Calculated properties

alpha-quartz SiO2 [P3221], Al on Si's site next to a vacancy of O
functional: HSE
binding energy (positive if they attract) (Al_Si(-1) + v_O(+2) → Al_Si–v_O(+1)): 2.96 eV
binding energy (positive if they attract) (Al_Si(-1) + v_O(0) → Al_Si–v_O(-1)): 0.09 eV

NASICON-type RbSn<sub>2</sub>(PO<sub>4</sub>)<sub>3</sub>, H interstitial (H<sub>i</sub>), at the chemical potential limit most favorable to the defect
functional: r2SCAN with HSE06 band edges
formation energy with Fermi level in mid gap: 0.70 eV